Calculated properties

Compound; Space group; System; Theory; Remark; Result
hexagonal Al3Pd2La; No. 191; -; r2SCAN; -; "superconducting transition temperature for μ* = 0.10 1.1 K; superconducting transition temperature for μ* = 0.16 0.21 K"
hexagonal InAuPd3Sr; No. 187; -; r2SCAN; -; density of electronic states at εF 0.33 per eV per atom
Ti2Mn2CoRhGe2; P-4m2; -; r2SCAN; -; "average Bader charge of Ti 1.33 e; average Bader charge of Mn -0.15 e; average Bader charge of Co -0.66 e; average Bader charge of Rh -1.10 e; average Bader charge of Ge -0.30 e"
(11-23) 15R-ZnS surface; No. 160; -; r2SCAN+rVV10; -; E_surf 0.82 J/m2
GdIrAl2; Cmcm; -; r2SCAN; -; magnetic moment 1.88 μB/atom
orthorhombic MnW5V6; No. 71; -; r2SCAN; -; "rigidity modulus 89.0 GPa; E 235 GPa; transverse contraction ratio 0.32; D_calc 12.5 g cm⁻³; bulk modulus 218 GPa; universal anisotropic index 0.31"
rhombohedral Ba3YB3O9; No. 148; -; r2SCAN; -; "self-trapped hole (STH) level above Ev 2.03 eV; energy gain upon hole self-trapping 0.825 eV"
P4/mbm RbAlF4(100) on P-3m1 HfS2(0001); -; -; r2SCAN+rVV10; -; "work of interfacial separation 0.23 J/m2; shortest interatomic distance across the interface 3.15 Å; interface dipole 0.00 eV"
Ge2As2Se5; P-3m1; holes; r2SCAN + SOC; The undoped crystal's own electrons and holes change the coefficient by 10 μV/K or more up to 10¹⁹ per cm³ at 600 K and up to 10¹⁹ at 900 K, and the second set's often at heavier doping and lower temperature too. Those values hang on the gap, and on giving electrons and holes the same relaxation time. r2SCAN usually makes a gap too narrow. HSE06 gives these bands a gap of 0.70 eV; "Seebeck coefficient α for a doping density of 1e+18/cm³ at 600 K 296 μV/K; Seebeck coefficient α for a doping density of 1e+19/cm³ at 600 K 454 μV/K; Seebeck coefficient α for a doping density of 1e+20/cm³ at 600 K 271 μV/K; Seebeck coefficient α for a doping density of 1e+21/cm³ at 600 K 103 μV/K"
P-3m1 Ba3MgNb2O9(01-11)/Fm-3m NaCl(100); -; -; r2SCAN+rVV10; -; "work of interfacial separation 1.05 J/m2; shortest interatomic distance across the interface 2.51 Å; interface dipole -0.437 eV"
triclinic C14H14N2O4; No. 2; -; r2SCAN+rVV10; -; "average Bader charge of C 0.39 e; average Bader charge of H 0.16 e; average Bader charge of O -1.26 e; average Bader charge of N -1.34 e"
Ruddlesden-Popper Fe2Sr3O6; No. 139; -; r2SCAN+U; -; "maximum local moment m_max 3.73 Bohr magnetons; saturation magnetisation μ_0M_s 0.00 T; lowest energy among non-FM spin configurations, referenced to FM -203 meV per magnetic atom"